We ran r2SCAN on orthorhombic LiGaSe2 (LGSe) (space group Pna21, no. 33) and found that its unit cell volume is 375.0 Å³, its number of atoms in the cell is 16 and its volume per atom is 23.44 Å³.
We ran r2SCAN on Ba3Zn2(BO3)3F (space group Pnma) and found that its unit cell volume (72 atoms) is 1009 Å³.
When monoclinic Sc4Se3SCl4 (space group Pm, no. 6) is calculated with r2SCAN+D4, the unit cell volume is 300.1 Å³ and the number of atoms in the cell is 12.
When rhombohedral NiSc2TiO6 (space group R3, no. 146) is calculated with r2SCAN+U, the unit cell volume (hexagonal axes, Z = 3) is 325.8 Å³ and the volume per atom is 10.86 Å³.
We ran LDA on orthorhombic B3PAsSb (space group Imm2, no. 44) and found that its unit cell volume is 167.1 Å³, its number of formula units Z is 2 and its volume per atom is 13.92 Å³.
We ran HSE06 on Ba3SrO8 (space group Imm2) and found that its unit cell volume is 481.5 Å³, its number of formula units Z is 2 and its volume per atom is 20.06 Å³.
We ran r2SCAN on monoclinic V3Fe3Sn4 (space group Cm, no. 8) and found that its unit cell volume (Z = 2) is 349.0 Å³.
We ran SevenNet-0 (machine-learned potential) on cubic Cs2KRuC6N6 (space group Fm-3m, no. 225) and found that its unit cell volume is 1667 Å³ and its number of atoms in the cell is 64.
When orthorhombic CaSiH (space group Cmcm, no. 63) is calculated with r2SCAN+rVV10, the unit cell volume is 199.8 Å³ and the number of formula units Z is 4.
We ran r2SCAN on monoclinic Mo2Rh2Pt5 (space group C2/m, no. 12) and found that its unit cell volume (Z = 2) is 267.3 Å³.
We ran r2SCAN on cubic Pt6CuSn (space group Fm-3m, no. 225) and found that its unit cell volume is 493.1 Å³, its number of formula units Z is 4 and its volume per atom is 15.41 Å³.
We ran PBEsol on orthorhombic Tl2Ga2SeTe3 (space group Cmcm, no. 63) and found that its unit cell volume is 912.7 Å³ and its number of formula units Z is 4.
We ran PET-OMat-S (machine-learned potential) on TiTaNbN3 (space group P3m1) and found that its unit cell volume is 63.01 Å³ and its number of atoms in the cell is 6.
When orthorhombic Ge2Sn5Si (space group Cmm2, no. 35) is calculated with r2SCAN, the unit cell volume is 507.1 Å³ and the number of formula units Z is 2.
We ran PET-OMAD-S (machine-learned potential) on rhombohedral Ru2Nb3N5 (space group R-3m, no. 166) and found that its unit cell volume (hexagonal axes, Z = 3) is 302.7 Å³.
When Heusler MoCo2Ge is calculated with PET-OMat-S (machine-learned potential), the unit cell volume (16 atoms) is 203.5 Å³ and the volume per atom is 12.72 Å³.